Calculated properties

Crystal & Symmetry & Theory & net spin moment [Bohr magnetons per atom] \\
\hline
CoNiPt2 & No. 123 & PBEsol & 0.9 \\